Calculated properties

monoclinic Li2ScPuS4 in P2/m, #10 by r2SCAN meta-GGA -> sizes of spin moments (with spin-orbit coupling, Pu) 4.46 μB, net spin moment (with spin-orbit coupling) 4.84 μB per formula unit
Al2O3(11−20) (corundum structure) covered by Rh(111) by r2SCAN+rVV10 -> spacing 1.95 Å
hexagonal RbVBr3 in P63/mmc, #194 by r2SCAN+U+rVV10 and HSE06 -> electronic permittivity 3.23, ionic permittivity 4.22, refractive index 1.80, birefringence 0.094, reflectance below the gap 0.081, electronic polarisability 15.1 Å³ per formula unit
trigonal PdAuBi2 in P-3m1, #164 by r2SCAN meta-GGA -> resistivity at 300 K 17.0 μΩ cm
ZrSi2N4 in R-3m by r2SCAN meta-GGA -> formation energy -1.19 eV/atom
tetragonal RbO2H2F in P-421m, #113 by r2SCAN meta-GGA -> shear modulus 9.1 GPa, Young's modulus 24.3 GPa, Poisson ratio 0.33, density 2.91 g/cm³, hydrostatic bulk modulus 23.9 GPa, universal anisotropy index 0.38
tetragonal CuZn2GaTe4 in I-42m, #121 by a thermal average over PBEsol's bands (fitted to HSE06's, with spin-orbit coupling) -> electrons' conductivity mass on HSE06's bands 0.127 mₑ
trigonal BaZrWO6 in P-31c, #163 by r2SCAN meta-GGA -> gap slope with pressure 6.5 meV/GPa, calculated gap slope with log volume -0.51 eV, calculated least direct gap slope with log volume -0.51 eV, hydrostatic bulk modulus 78.7 GPa